According to WC, L21 VNi2Sn (remark: other calculations of this phase find no net moment) has a total magnetic moment per formula unit of 0.85 Bohr magnetons.
According to r²SCAN+U, Ruddlesden-Popper K3Mn2F7 has a magnetic moment per formula unit of 0.00 μB.
According to r2SCAN meta-GGA, CaIr2Be2 (space group #129) has a net moment per formula unit of 0.00 μB.
According to r2SCAN meta-GGA, PtAs2 (space group #205) has a total magnetic moment of 0.00 μB/formula unit.
At the r²SCAN+rVV10 level, Sn7Ge24MoSbTe31 (space group #160) (remark: the magnetic order is undecided) shows a total spin moment of 3.03 μB/formula unit.
According to r²SCAN+D4, NiSO4 (space group #63) (remark: in its own antiferromagnetic order) has a net magnetic moment of 0.00 μB/formula unit.
According to r²SCAN+rVV10, IrWTe4 (space group #8) has a total spin moment of 0.00 μB/formula unit.
At the r²SCAN+rVV10 level, Ag2Al2Sn3GeS8 (space group #4) shows a net magnetic moment of 0.00 μB/formula unit.